DFT results

At the DFT-r2SCAN level, BaScReO6 (P312) shows a volume of 15 Å³/atom.

At the DFT-r2SCAN level, LaTa₄O₁₂ (Im-3m) shows a mean spins with what they induce (O) of 0.08 μB.

At the DFT-r2SCAN level, CaGeO3 (P-1) shows an electrons per atom (filled shells, Ge 4s) of 0.6, a band centre from the valence band top (filled shells, Ge 4s) of -6.78 eV, an electrons per atom (filled shells, Ge 4p) of 1.0, a band centre from the valence band top (filled shells, Ge 4p) of -3.64 eV, an electrons per atom (filled shells, O 2p) of 5.1 and a band centre from the valence band top (filled shells, O 2p) of -1.87 eV.

According to DFT-r2SCAN, a neutral boron-on-nickel antisite defect (B_Ni) in Cr₂NiB₂ (P4/mbm) (40-site supercell) has a density of states within about 0.4 eV of the Fermi level of 0.680 states/eV per atom.

At the DFT-HSE06 level, C₅H₆S₄ (C2/c) shows a calculated band gap of 3.0 eV.

At the DFT-r2SCAN level, Mg2RhTe (Cmcm) shows a field gradient Vzz (Rh) of -5.34 ×10²¹ V/m², a field gradient's asymmetry (Rh) of 0.73, a field gradient Vzz (Te) of -16.7 ×10²¹ V/m² and a field gradient's asymmetry (Te) of 0.04.

According to DFT-r2SCAN, Ba₂Nb₅O₉(001) (P4/mmm) (remark: on the BaO side of (001), with the saddle 0.14 eV below the gas) has a barrier to splitting gaseous NH3 in r2SCAN of 0.00 eV.

According to DFT-r2SCAN, YBi₂O₄Br (P4/mmm) has a rms displacement at 298 K (Y, c) of 0.088 Å, a rms displacement at 298 K (Y, perpendicular to c) of 0.070 Å, a rms displacement at 298 K (Bi, c) of 0.077 Å, a rms displacement at 298 K (Bi, perpendicular to c) of 0.074 Å, a rms displacement at 298 K (O, c) of 0.095 Å and a rms displacement at 298 K (O, perpendicular to c) of 0.079 Å.

At the r2SCAN+rVV10 level, cubic Ir (100) on a cubic NbFeSb (100) substrate shows a shortest distance across of 2.46 Å and an interface dipole of 1.93 eV.

According to HSEsol, TiTaNbRh (F-43m) has a density of states within about 0.2 eV of the Fermi level of 0.843 states/eV per atom.

At the DFT-HSE06 level, the (100) surface of olivine-type Mg2SiS4 (Pnma) (ending in Mg over 2 S, from the bulk band edges) shows a surface electron affinity of 3.5 eV.

At the DFT-r2SCAN level, CdAlGaSe₂Te₂ (C2) shows a static permittivity of 10.

According to Boltzmann equation in r2SCAN+rVV10, SnAs₂ (Pbam) (temperature: 300) has a mean lattice thermal conductivity at 300 K by the Boltzmann equation in r2SCAN of 6.83 W/(m K), a lattice thermal conductivity in its worst direction at 300 K by the Boltzmann equation in r2SCAN of 1.21 W/(m K), a ratio of the best direction's lattice thermal conductivity to the worst's at 300 K by the Boltzmann equation in r2SCAN of 13.78, a mean width of the phonons, as a share of their frequency, at 300 K by the Boltzmann equation in r2SCAN of 0.56 % and a share of the lattice thermal conductivity that is tunnelling between modes at 300 K by the Boltzmann equation in r2SCAN of 1.08 %.

At the DFT-HSE06 level, RbBaP (P4/nmm) shows an energy of formation of -0.7 eV/atom.

At the DFT-r2SCAN level, Co₃In₄ (R-3m) shows a mean Bader basin volume (Co) of 14.4 Å³ and a mean Bader basin volume (In) of 19.1 Å³.

At the DFT-r2SCAN level, Mg₄P₆N₁₂Te (I-43m) shows an electronic permittivity of 3.88, an ionic permittivity of 3.89, a refractive index of 1.97, a birefringence of 0.000, a reflectance below the gap of 0.107 and an electronic polarisability of 34.8 Å³ per formula unit.